* Sc2Pb [P4/nmm, No. 129]: PBEsol volume of the conventional unit cell 142.3 Å³, number of atoms in the cell 6
* ordered YInSe0.5S2.5 [Cm, No. 8]: r2SCAN+D3(BJ) cell volume V (20 atoms) 516.9 Å³, volume per atom 25.84 Å³
* Ba2RhSbO6 [Fm-3m, No. 225]: r2SCAN volume of the conventional unit cell 537.2 Å³, number of atoms in the cell 40
* RbCo2O4 [I-4, No. 82]: HSE06 unit cell volume (Z = 2) 251.6 Å³, volume per atom 17.97 Å³
* KAg2PSe4 [I-42m, No. 121]: PBEsol volume of the unit cell 403.6 Å³, number of atoms in the cell 16
* Au3NbSeTe3 [R3m, No. 160]: HSE06 conventional cell volume (hexagonal axes, Z = 3) 731.3 Å³
* hcp cobalt: PBE volume of the unit cell 21.69 Å³, number of atoms in the cell 2, volume per atom 10.85 Å³
* HfTi2NbO8 [Imm2, No. 44]: PBEsol unit-cell volume 269.0 Å³, number of atoms in the cell 24
* Ca2MgF6 [P42/mnm]: r2SCAN unit-cell volume (Z = 2) 252.2 Å³
* Al3GaGeSb2Te [Cm]: r2SCAN+D3(BJ) cell volume V (16 atoms) 442.2 Å³
* HfSnSeS3 [C2/m, No. 12]: PBE+D3(BJ) unit cell volume 553.5 Å³, number of formula units Z 4, volume per atom 23.06 Å³
* mercury telluride (HgTe) [P42/mnm, No. 136]: r2SCAN volume of the conventional unit cell 300.4 Å³, number of formula units Z 4
* UCoGa [P-62m, No. 189]: PBEsol cell volume 141.6 Å³, number of atoms in the cell 9, volume per atom 15.73 Å³
* VSiC2 [Pmn21]: PBEsol unit cell volume (Z = 2) 86.40 Å³
* Sr5Al9 [R-3m, No. 166]: r2SCAN cell volume V (hexagonal axes, Z = 3) 1060 Å³
* VPt14Zn [P4/mmm, No. 123]: r2SCAN unit cell volume (16 atoms) 240.0 Å³